Computed values

r2SCAN+rVV10 gives Bi2MnSe4 (C2/m, #12) (evaluated at temperature T = 300 K) an ω at 50% κ_ph accumulation of 27 cm-1 and an ω at 90% κ_ph accumulation of 98 cm-1.

HSE gives Cu2InGaS4 (I-42m, #121) a minimum swap energy ΔE_swap over pairs of unlike atoms of 0.16 eV.

r2SCAN+D3(BJ)-ATM predicts that α-Al4SiC4 (uniaxially strained by +0.75% along [11-20]) has a frequency of the lowest Γ-point optical mode (negative values denote imaginary frequencies) of 84.86 cm-1, a direction-averaged optical dielectric constant of 7.119 and a polarization-averaged long-wavelength refractive index of 2.668.

optB86b-vdW predicts that Ti2Nb4NiRu5 (I4/mmm, #139) (remark: doubtful: it includes the strain energy of another functional's geometry) has an enthalpy of mixing ΔH_mix from the P4/mmm end members TiNb2Ru3 and TiNb2Ni3 of -9.424 meV atom⁻¹.